First-principles data

Crystal; Space group; System; Functional; Result
MgVS2; R-3m, #166; temperature: 300; Boltzmann equation in r2SCAN+rVV10; "mean width of the phonons, as a share of their frequency, at 300 K by the Boltzmann equation in r2SCAN 1.12 %; share of the lattice thermal conductivity that is tunnelling between modes at 300 K by the Boltzmann equation in r2SCAN 1.68 %"
K2MgGeO4; Pca21, #29; temperature: 300; Boltzmann equation in r2SCAN+rVV10; mean width of the phonons, as a share of their frequency, at 300 K by the Boltzmann equation in r2SCAN 8.80 %
Tl3AgTe2; P21/c, #14; -; Boltzmann equation in r2SCAN+rVV10; mean width of the phonons, as a share of their frequency, at 300 K by the Boltzmann equation in r2SCAN 12.60 %
Tl2Cu2ZrTe4; C222, #21; -; Boltzmann equation in r2SCAN; mean width of the phonons, as a share of their frequency, at 300 K by the Boltzmann equation in r2SCAN 12.76 %
Sr5V3O12F; P63/m; temperature: 300, grain: 20; Boltzmann equation in r2SCAN; mean width of the phonons, as a share of their frequency, at 300 K by the Boltzmann equation in r2SCAN 8.17 %
tetradymite-type Sb2Te2S; R-3m; -; Boltzmann equation in r2SCAN+rVV10; mean width of the phonons, as a share of their frequency, at 300 K by the Boltzmann equation in r2SCAN 5.06 %
Cs2Te3; Cmc21, #36; temperature: 300; Boltzmann equation in r2SCAN+rVV10; mean width of the phonons, as a share of their frequency, at 300 K by the Boltzmann equation in r2SCAN 3.86 %